DFT results

* TiTc3 (P4/mmm): DFT (r2SCAN) volume 14.5 Å^3/atom
* RbMgAs (P6̄m2, hexagonal): r2SCAN+rVV10 volume 31.7 Å^3/atom
* TaTiCo₆ (P6̄m2, hexagonal): DFT-PBE volume 11.7 Å^3/atom
* MnSbO4 (I41/a): r2SCAN+rVV10 volume 11.1 Å^3/atom
* PaPt₃ (P6₃/mmc, hexagonal): DFT (r2SCAN) volume 18.0 Å^3/atom
* Sr₂RuTaO₆ (C2/m, monoclinic): DFT (r2SCAN) volume 12.6 Å^3/atom
* Rb₄NbSbCl₁₂ (P4/mmm, tetragonal): r2SCAN+rVV10 volume 28.4 Å^3/atom
* Ti2TaAgCd (Fmm2): DFT (r2SCAN) volume 18.0 Å^3/atom